Simulation summary

Formula & Space group & Case & Method & Meta-GGA (r2SCAN) adsorption energy for *N [eV] & Meta-GGA (r2SCAN) adsorption energy for *O [eV] & Difference in adsorption energies (N minus O) at the r²SCAN level [eV] \\
\hline
Y2Tc3Ga & P63/mmc & (0001) surface & r2SCAN & -1.53 & -1.27 & -0.27 \\